First-principles data

orthorhombic-II hafnium(IV) oxide
functional: r²SCAN
electron polaron coupling constant α: 2.08
electron polaron binding energy: 152 meV
polaron mass for electrons: 1.4 m0
hole Fröhlich coupling constant: 3.03
hole polaron binding energy: 224 meV
mean energy of the longitudinal polar phonons: 71 meV

cubic caesium perchlorate [F4̄3m, cubic]
functional: r²SCAN
electron polaron coupling constant α: 5.47
electron polaron binding energy: 127 meV
polaron mass for electrons: 2.9 m0
mean energy of the longitudinal polar phonons: 21 meV